crystal; symmetry; system; functional; phonon frequency below which 50% of the heat is carried [cm⁻¹]; phonon frequency below which 90% of the heat is carried [cm⁻¹]
Lu₂O₃ (lutetium oxide); Ia3̄, no. 206; absolute temperature 300 K; r²SCAN; 47; 119
DyNi(SO4)(OH)3; Pnma; at 300 K; r2SCAN+U; 53; 229
Ga₂SnTe; I4̄2d, no. 122; absolute temperature 300 K; r2SCAN+rVV10; 29; 78
Ca2N2F; C2/c; at 600 K; r²SCAN; 88; 211
BaSiN₂; Cmce, no. 64; absolute temperature 600 K; r²SCAN; 72; 516
K₃BP₂; C2/c, no. 15; absolute temperature 300 K; r2SCAN+rVV10; 41; 108
ZnMnTeO₆; P3̄1c, no. 163; absolute temperature 600 K; r2SCAN+U; 75; 334
SrCaMgAsP; Cmc2₁, no. 36; absolute temperature 300 K; r2SCAN+rVV10; 49; 145
Ba3Sc2TeO9; P63mc; at 600 K; r²SCAN; 60; 325
La2ZnMnO6; P21/c; at 300 K; r2SCAN+U; 52; 214
InHfSbO₆; P3̄1c, no. 163; absolute temperature 600 K; r²SCAN; 59; 217
Y2CrO6; C2/c; at 300 K; r²SCAN; 72; 394